First-principles data

Na3SbO3 [I-43m], sodium antisite on the antimony site (Na_Sb) | r²SCAN with HSE06 band edges (remark: further charges may be stable) | zero-phonon line for hole capture in charge state -2: 2.19 eV | E_rel (h⁺ capture at q = -2): 0.58 eV | average phonon energy for hole capture in charge state -2: 38 meV | lower bound on the Huang–Rhys factor S for hole capture in charge state -2: 15.0 | ΔE_b (classical, nonradiative hole capture, q = -2): 1.13 eV | free-to-bound emission peak (radiative hole capture, initial q = -2): 1.61 eV